Computed values

Crystal  Space group  Case  Theory  κL along the highest-κL direction (BTE, HSE06, 300 K) [W m⁻¹ K⁻¹]  Mean lattice contribution to the thermal conductivity at 300 K with all elements monoisotopic (Boltzmann equation, HSE06) [W m⁻¹ K⁻¹]  Relative contribution of four-phonon processes to the scattering of heat-carrying modes at 300 K, from the Boltzmann transport equation with HSE06 [%]  HSE06 BTE mean free path Λ50 at 50% thermal conductivity accumulation at 300 K [nm]  300 K lattice thermal conductivity (LTC) along a from the Peierls–Boltzmann equation using HSE06 [W m⁻¹ K⁻¹]  BTE-calculated LTC along the b axis at 300 K using HSE06 [W m⁻¹ K⁻¹]
BaCd2Sb2  Pnma, No. 62  temperature: 300  HSE06  0.89  0.60  13.7  6.3  0.43  0.89
YGeAsO6  P312  temperature: 300  HSE06  16.58  15.19  2.8  43.3  16.58  16.58